| formula | space group | case | theory | binding energy of one added C atom [eV] | volume that one added C atom takes up [Å³] | change of the cell's net moment with one C atom added [μB] |
|---|---|---|---|---|---|---|
| MnFe6Co | R-3m | interstitial C | r²SCAN | -0.51 | 3.7 | -1.82 |